r²SCAN predicts that TaCoKSe3 (P2_1/m) has a magnetic moment of 0.00 μB per atom.
r²SCAN gives AgLiPd2Zr2 (Amm2) (remark: without LO-TO splitting) a top zone-centre optical mode of 451 cm-1.
r²SCAN gives Nd7Co6Al7 (P4/mbm) a net magnetisation without the 4f contribution of 0.00 μB per formula unit.
r2SCAN+U predicts that Ni3Ba2O8 (C2/m) (temp. 300 K) has a frequency at 50% cumulative lattice thermal conductivity of 65 cm-1 and a frequency at 90% cumulative lattice thermal conductivity of 251 cm-1.
r²SCAN predicts that ferroelectric Sn2P2S6 has an optical dielectric constant of 6.51, an ionic dielectric constant of 17.3, a refraction index of 2.55, a n_max − n_min of 0.167, a reflectance in the transparent region below the gap of 0.191 and an electronic polarizability volume of 38.1 Å³ per formula unit. In the lab, it shows a refractive index of 2.8 (single crystal, at 1313 nm).
r²SCAN gives Pd4La2CaAs4 (Pmmm) a mean Bader charge on calcium atoms of 1.45 e, a mean Bader charge on lanthanum atoms of 1.63 e, a mean Bader charge on palladium atoms of -0.51 e and a mean Bader charge on arsenic atoms of -0.66 e.
GGA-PBEsol gives InHgCuTe3 (Cm) (remark: without LO-TO splitting) a top zone-centre optical mode of 183 cm-1.
r²SCAN predicts that Pt3Ag2O8 (C2/m) has a slope of ln(magnetic moment) vs. ln(volume) of 0.24 and a bulk modulus of 101 GPa.
r2SCAN+rVV10 predicts that the (0 0 1) facet of beta-V2O5 has a valence band maximum below the vacuum level of 9.09 eV.
DSH gives LuFCl2 (C2/c) (external pressure of 8 GPa) a theoretical direct gap E_g,dir of 7.889 eV.
r2SCAN+U predicts that CrSrF4 (I4/mcm) (temp. 300 K) has a median free path of the heat carriers of 30 nm, a median group velocity of heat-carrying phonons of 2.6 km/s and a median relaxation time τ of the heat carriers of 10 ps.
r²SCAN predicts that Bi7O4(PO4)4 (P-1) has an elastic constant C44 of 52.1 GPa, an elastic constant C55 of 38.7 GPa, an elastic constant C66 of 29.9 GPa, an elastic constant C14 of -7.3 GPa, an elastic constant C15 of -10.7 GPa and an elastic constant C16 of -2.1 GPa.